Calculated properties

compound; space group; case; functional; lattice thermal conductivity along the c axis at 300 K (BTE, HSE06) [W m⁻¹ K⁻¹]
zinc antimonate (ZnSb2O6); P4_2/mnm, #136; temperature: 300; HSE06; 20.06
phenakite (beryllium silicate); -; temperature: 300; HSE06; 80.77
Y2ZrO5; Cmcm, #63; temperature: 300; HSE06; 14.18
Mg3Ge2Te6; P-31c; temperature: 300; HSE06; 0.78
Zn3BeS4; R3m; temperature: 300; HSE06; 15.87
antifluorite lithium telluride; Fm-3m, #225; temperature: 300, grain: 20; HSE06; 8.77
RaPo; Fm-3m, #225; temperature: 300; HSE06; 4.36